| formula | space group | system | theory | remark | result |
|---|---|---|---|---|---|
| cubic Au2 S1 | Pn-3m, #224 | - | r2SCAN meta-GGA | - | B/G 16.6; P-wave velocity VP 2.96 km s⁻¹; transverse elastic wave velocity vt 0.70 km s⁻¹; vm 0.80 km s⁻¹; Debye temperature TD 82 K; minimum lattice thermal conductivity κ_min 0.29 W m⁻¹ K⁻¹ |
| monoclinic As2 B1 K3 | C2/c, #15 | small hole polaron | r²SCAN+rVV10 | no self-trapped carrier was found | E_trap 0.00 eV |
| hexagonal Cu11 Si4 Y3 | P63/mmc, #194 | - | r2SCAN meta-GGA | - | maximum ρλ over the transport axes 41.2 ×10⁻¹⁶ Ω m² |
| tetragonal Fe1 Mn2 Sn1 | P4/mmm, #123 | - | PBEsol+DMFT | - | largest persistent d-electron local moment in the paramagnet 2.638 μ_B; largest instantaneous d-shell magnetic moment 3.039 μ_B |
| monoclinic F6 Rb2 Tl2 Zn1 | C2/m, #12 | - | r2SCAN meta-GGA | - | density-of-states mass of conduction electrons 1.4 m0; 300 K effective density of conduction-band states NC 4.3e+19 per cm³; E_CB2 − E_CB1 0.74 eV; hole effective mass mh* 3.0 m0; hole DOS mass mdh 6.8 m0; effective valence band density of states (300 K) 4.5e+20 per cm³ |
| beta-Si3N4 | P63/m, #176 | (O_i + C_Si) complex | r2SCAN meta-GGA | C_Si–O_i can rearrange into a lower defect; the host may rearrange around O_i(-2) | E_bind (isolated defects minus complex) for C_Si^{×} + O_i′′ ⇌ (C_Si-O_i)′′ 1.20 eV |
| hexagonal Ag6 Au1 In1 | P-6m2, #187 | - | r2SCAN meta-GGA | - | stiffness coefficient c11 148 GPa; stiffness coefficient c12 89.2 GPa; stiffness coefficient c13 74.0 GPa; stiffness coefficient c33 167 GPa; stiffness coefficient c44 24.9 GPa |
| vertical WSe2/MgPSe3 heterostructure of monolayers | - | - | r²SCAN+rVV10 with HSE06 band edges | this method failed a lab check: barrier for holes | barrier height for holes going from the bottom layer to the top layer -1.37 eV |
| Ba2La2Mn4O11 | Cmmm | - | r²SCAN+U | - | compression modulus 146 GPa |
| monoclinic Al3 Bi3 Cd1 Te3 Zn2 | Cm, #8 | - | DFT (PBEsol) | - | ΔEf -0.14 eV per atom |
| orthorhombic Cl1 I4 Rb5 | Immm, #71 | - | r²SCAN+rVV10 | - | chlorine electric field gradient (Vzz) -1.01 ×10²¹ V/m²; Cl-site field-gradient asymmetry parameter 0.29; magnitude of the Cl quadrupole coupling constant 2.00 MHz; highest zero-field quadrupole resonance frequency of the Cl nuclei 1.01 MHz |
| triclinic C7H8AgN3O4 | P-1, #2 | - | r²SCAN+rVV10 | - | density-of-states mass of conduction electrons 5.3 m0; 300 K effective density of conduction-band states NC 3e+20 per cm³; E_CB2 − E_CB1 0.13 eV; hole effective mass mh* 2.1 m0; hole DOS mass mdh 4.4 m0; effective valence band density of states (300 K) 2.3e+20 per cm³ |
| rhombohedral Co1 Ga1 Na2 O4 | R-3m, #166 | - | HSE06 hybrid DFT | - | calculated electronic band gap 4.26 eV |
| tetragonal Cu5 Hf1 Sc4 | P4/mmm, #123 | - | r2SCAN meta-GGA | - | interband imaginary permittivity ε″ at 0.5 eV 87; interband imaginary permittivity ε″ at 0.75 eV 43; interband imaginary permittivity ε″ at 1 eV 17; interband imaginary permittivity ε″ at 1.25 eV 10; interband imaginary permittivity ε″ at 1.5 eV 8.5; interband imaginary permittivity ε″ at 2 eV 8.2 |
| rhombohedral Ca1 F6 Mn1 | R-3m, #166 | - | PET-OMat-S (machine-learned potential) | - | lowest zone-center optical phonon frequency (negative if imaginary) -68.06 cm^-1 |
| orthorhombic Be4 Ca2 Pt5 | Fmmm, #69 | - | r2SCAN meta-GGA | - | maximum ρλ over the transport axes 52.6 ×10⁻¹⁶ Ω m² |
| tetragonal Mn1 O4 Sn1 Zn1 | P4122, #91 | - | r²SCAN+U | - | per-atom electron population of the occupied Zn(3d) states 9.9; occupied Zn 3d band center relative to the valence band maximum -4.68 eV; per-atom electron population of the occupied Mn(3d) states 5.2; occupied Mn 3d band center relative to the valence band maximum -1.99 eV; per-atom electron population of the occupied Sn(5s) states 0.6; occupied Sn 5s band center relative to the valence band maximum -7.05 eV |
| hexagonal Ag1 Ir2 Mg3 Y3 | P-62m, #189 | (10-10) facet, top layer Mg, then Ir | r2SCAN meta-GGA | - | work function 3.62 eV |
| Mo2SiGe3 | Amm2 | - | HSE06 hybrid DFT | - | lowest zone-center optical phonon frequency (negative if imaginary) 156.5 cm^-1 |
| D019 YMg3 | P63/mmc | - | r2SCAN meta-GGA | - | per-atom electron population of the occupied Y(4d) states 2.9; centroid of the occupied Y 4d PDOS (EF = 0) -1.07 eV |
| Ti3Au3C2 | P63/mmc | - | r2SCAN meta-GGA | - | ΔEf -0.69 eV per atom |
| NaLiPu2Se4 | Cmcm | - | r²SCAN+rVV10 | - | hull distance 58 meV/atom; E_coh 4.31 eV per atom; ρ 6.62 g/cc; formation energy per atom including spin-orbit coupling -1.671 eV per atom |
| monoclinic Bi1 Ga1 Te1 | Cm, #8 | - | r²SCAN+rVV10 | - | hole effective mass mh* at 10° from [100] 0.27 m0; mh* (10° from c*) 0.62 m0; mh* (∥ b) 1.3 m0 |
| orthorhombic Au1 Ge1 O1 Sc4 | Cmcm, #63 | - | r2SCAN meta-GGA | - | interband imaginary permittivity ε″ at 0.5 eV 20; interband imaginary permittivity ε″ at 0.75 eV 40; interband imaginary permittivity ε″ at 1 eV 38; interband imaginary permittivity ε″ at 1.25 eV 27; interband imaginary permittivity ε″ at 1.5 eV 18; interband imaginary permittivity ε″ at 2 eV 15 |
| trigonal Cu1 In2 Pt3 | P-3m1, #164 | - | r2SCAN meta-GGA | - | ρ 14.49 g/cc; average nearest-neighbor distance ⟨dNN⟩ 2.681 Å; cell length a 3.070 Å; cell parameter along the c axis 12.34 Å; average In-site bond length (12 nearest neighbors) 2.926 Å |
| rhombohedral F2 Ni1 Te1 | R-3m, #166 | - | r²SCAN+U+rVV10 | - | saturation magnetisation μ_0M_s 0.31 T; spin polarization at the Fermi level 1 % |
| monoclinic F5 Sb1 Sr1 | P21/c, #14 | - | r2SCAN meta-GGA | - | phonon contribution to the Helmholtz free energy (T = 50 K) 42 meV/atom; phonon contribution to the Helmholtz free energy (T = 100 K) 38 meV/atom; phonon contribution to the Helmholtz free energy (T = 200 K) 20 meV/atom; phonon contribution to the Helmholtz free energy (T = 298 K) -7 meV/atom; phonon contribution to the Helmholtz free energy (T = 600 K) -131 meV/atom; phonon contribution to the Helmholtz free energy (T = 1000 K) -353 meV/atom |
| orthorhombic Bi2 O6 W1 | Aea2, #41 | at 8 GPa | r2SCAN meta-GGA | - | lowest zone-center optical phonon frequency (negative if imaginary) -112.7 cm^-1; mean high-frequency relative permittivity 6.090; zero-frequency electronic refractive index (directional average) 2.468 |
| Cu2TeS | P-4m2 | - | r2SCAN meta-GGA | - | CIE L* 86; a* value -4; color parameter b* 69; C* value in CIELAB color space 69 |
| rhombohedral Si7 Sn1 | R3m, #160 | - | r2SCAN meta-GGA | - | average volume per atom 21.8 Å³/atom |
| orthorhombic Al6 Ni5 Zn1 | Cmmm, #65 | - | r2SCAN meta-GGA | - | interband imaginary permittivity ε″ at 0.5 eV 44; interband imaginary permittivity ε″ at 0.75 eV 20; interband imaginary permittivity ε″ at 1 eV 9.7; interband imaginary permittivity ε″ at 1.25 eV 7.4; interband imaginary permittivity ε″ at 1.5 eV 7.2; interband imaginary permittivity ε″ at 2 eV 18 |
| MoWAl10 | P321 | 2 + 2 superlattice | HSE06 hybrid DFT | - | average DOS within approximately ±0.4 eV of the Fermi level 0.148 states/eV per atom; Voigt–Reuss–Hill shear modulus 109.7 GPa; E_VRH 258.7 GPa; Poisson's ratio (Hill) 0.179; polycrystalline longitudinal sound velocity 7.479 km s⁻¹; transverse elastic wave velocity in the polycrystal 4.676 km s⁻¹ |